rhombohedral V3Ru5CuGe in R-3m, #166 by r²SCAN, harmonic → vibrational entropy S_vib at 298 K (r2SCAN) 285 J/(mol K), frequency of the top phonon branch at Γ at the r2SCAN level, ignoring LO-TO splitting 287 cm^-1, r2SCAN imaginary soft-mode frequency (most negative value, 0 if none) 0 cm^-1, frequency of the lowest-lying optic mode at the Brillouin-zone centre (r²SCAN, imaginary taken as negative) 58 cm^-1, mode-averaged phonon frequency ω_avg from the r2SCAN meta-GGA 196 cm^-1, zero-point energy (ZPE) calculated with r2SCAN 36.5 meV atom⁻¹